Computed values

When Hf2Zr2C3 (C2/m) is calculated with r2SCAN, the conventional cell volume is 204.5 Å³ and the number of atoms in the cell is 14.
We ran HSE06 on BaMgF4 (Cmc21) and found that its cell volume (Z = 4) is 354.7 Å³.
We ran r2SCAN on lammerite (Cu3(AsO4)2) and found that its cell volume is 296.7 Å³ and its number of formula units Z is 2.
We ran r2SCAN on BaSiF6 (R-3m) and found that its conventional cell volume (hexagonal axes, Z = 3) is 313.2 Å³.
We ran r2SCAN on ZnAlCrO4 (P4122, no. 91) and found that its volume of the conventional unit cell is 275.5 Å³ and its number of atoms in the cell is 28.
We ran MACE-MPA-0 (machine-learned potential) on FePd6Ni (P4/mmm, no. 123) and found that its conventional cell volume (Z = 1) is 116.6 Å³.
When ZrTi2Bi (Cmcm, no. 63) is calculated with r2SCAN+rVV10, the volume of the conventional unit cell is 331.0 Å³ and the number of atoms in the cell is 16.
We ran HSE06 on LiO2 (Immm) and found that its unit cell volume is 112.8 Å³ and its number of formula units Z is 4.